Calculated properties

LiAgTe (space group #62), temperature: 600 by PET-OMAD, anharmonic (SCPH), on a structure that the potential relaxed and DFT didn't => S_vib (600 K, SCPH, MLIP) 175.8 J/(mol K), lowest temperature of dynamical stability from SCPH with an MLIP 0.0 K
KBa3SnBi (space group Pmc21), temperature: 600 by PET-OMat, anharmonic (SCPH), on a structure that the potential relaxed and DFT didn't => S_vib (600 K, SCPH, MLIP) 435.0 J/(mol K), lowest temperature of dynamical stability from SCPH with an MLIP 0.0 K, σ^A (600 K, SCPH, MLIP, no zero-point motion) 0.41
NaCd2SbTe (space group #186), temperature: 600 by PET-MAD, anharmonic (SCPH), on a structure that the potential relaxed and DFT didn't => S_vib (600 K, SCPH, MLIP) 327.5 J/(mol K)